First-principles data

- AgTeO2(NO3) [#60]: r2SCAN meta-GGA r2SCAN band gap without spin-orbit coupling 2.46 eV
- ordered SnTe0.5Se1.5 [#6]: r2SCAN meta-GGA r2SCAN band gap without spin-orbit coupling 0.13 eV
- CuCoPtS4 [#74]: r2SCAN meta-GGA r2SCAN band gap without spin-orbit coupling 0.63 eV
- Li3InH6 [#14]: r2SCAN meta-GGA r2SCAN band gap without spin-orbit coupling 3.18 eV
- NbSb3O8 [#7]: r2SCAN meta-GGA r2SCAN band gap without spin-orbit coupling 2.46 eV
- RbLaSnS4 [P21/m]: r2SCAN meta-GGA r2SCAN band gap without spin-orbit coupling 2.52 eV
- ordered Sr0.5Ca0.5O2 [#12]: r2SCAN meta-GGA r2SCAN band gap without spin-orbit coupling 2.93 eV
- Rb2Li3GaS4 [#72]: r2SCAN meta-GGA r2SCAN band gap without spin-orbit coupling 3.73 eV